- monoclinic Na5Cr3F14 (P21/c, no. 14): r²SCAN+U (remark: the magnetic order is undecided) magnetic moment per atom 0.0 Bohr magnetons per atom; vs measured: Na5Cr3F14 (α): saturation moment per atom 0.135 μB (powder, extrapolated to 0 K)
- hexagonal ordered W0.25Mo0.75Se2 (P-6m2, no. 187): HSE06+D3 magnetic moment per atom 0.0 Bohr magnetons per atom
- trigonal Ba3ZnPu2O9 (P-3m1, no. 164): r²SCAN+U magnetic moment per atom 0.0 Bohr magnetons per atom
- monoclinic NaMnICl2 (P21/m, no. 11): r²SCAN+U+rVV10 magnetic moment per atom 0.0 Bohr magnetons per atom
- monoclinic ordered LiTe0.5S1.5 (P21/c, no. 14): r²SCAN+rVV10 magnetic moment per atom 0.0 Bohr magnetons per atom
- trigonal CsCu7Sn8 (P-3m1, no. 164): r²SCAN+rVV10 magnetic moment per atom 0.0 Bohr magnetons per atom
- tetragonal Sr2CoN (I4/mcm, no. 140): PBEsol magnetic moment per atom 0.0 Bohr magnetons per atom
- triclinic AsF (P1, no. 1): r²SCAN+rVV10 magnetic moment per atom 0.0 Bohr magnetons per atom
- B2 LuIr (Pm-3m, no. 221): vdW-DF-cx magnetic moment per atom 0.0 Bohr magnetons per atom
- MoSe6ICl6 (P-1): r²SCAN+U+rVV10 magnetic moment per atom 0.1 Bohr magnetons per atom
- hexagonal Ba2Sr3GaAl5 (P-6m2, no. 187): r2SCAN magnetic moment per atom 0.0 Bohr magnetons per atom
- tetragonal CoPt (I41/amd, no. 141): r2SCAN magnetic moment per atom 1.2 Bohr magnetons per atom; vs measured: CoPt (L1_0, P4/mmm): saturation moment per atom 0.95 μB (sample only partially ordered, neutron diffraction)
- monoclinic Cr2Zn2Al7 (C2/m, no. 12): r2SCAN magnetic moment per atom 0.0 Bohr magnetons per atom
- orthorhombic Mo6AgC (Amm2, no. 38): r2SCAN magnetic moment per atom 0.0 Bohr magnetons per atom
- orthorhombic BaZrOs3PtAl3 (Pmmn, no. 59): r2SCAN magnetic moment per atom 0.0 Bohr magnetons per atom
- HfZr3 (P63/mmc): r2SCAN magnetic moment per atom 0.0 Bohr magnetons per atom